lithium strontium orthosilicate (Li2SrSiO4) (#121) was studied in AFQMC, where its cohesive energy equals 5.525 eV/atom.
Within r2SCAN+rVV10, Sr2P (#164) is found to have a cohesive energy of 3.48 eV/atom and a density of 2.68 g cm⁻³.
IrBa6O2 (#12) was studied in r2SCAN+rVV10, where its cohesive energy equals 4.21 eV/atom, its density equals 4.48 g cm⁻³ and its ΔH_f (incl. SOC) equals -1.234 eV/atom.
NpSc3Cs3S8 (#166) was studied in r2SCAN+rVV10, where its cohesive energy equals 4.95 eV/atom, its density equals 4.13 g cm⁻³ and its ΔH_f (incl. SOC) equals -1.999 eV/atom.
Within r2SCAN+rVV10, PuSbSe (P4/nmm) is found to have a cohesive energy of 4.47 eV/atom, a density of 9.57 g cm⁻³ and a ΔH_f (incl. SOC) of -1.372 eV/atom.
Ba5Sr7 (C2/m) was studied in r2SCAN, where its cohesive energy equals 1.88 eV/atom and its density equals 3.03 g cm⁻³.
Within r2SCAN, UCr4Se8 (#166) is found to have a cohesive energy of 4.02 eV/atom, a density of 5.92 g cm⁻³ and a ΔH_f (incl. SOC) of -0.971 eV/atom.
MgBaP (#129) was studied in r2SCAN+rVV10, where its cohesive energy equals 3.45 eV/atom and its density equals 3.46 g cm⁻³.
TaNp2Na3N6 (#12) was studied in r2SCAN, where its cohesive energy equals 5.16 eV/atom, its density equals 8.13 g cm⁻³ and its ΔH_f (incl. SOC) equals -1.136 eV/atom.
Within AFQMC, CuSiPS (#160) is found to have a cohesive energy of 4.162 eV/atom.
LiBr7 (P-1) was studied in r2SCAN+rVV10, where its cohesive energy equals 1.90 eV/atom and its density equals 3.86 g cm⁻³.
NbLa3N4 (#31) was studied in r2SCAN, where its cohesive energy equals 6.09 eV/atom and its density equals 6.08 g cm⁻³.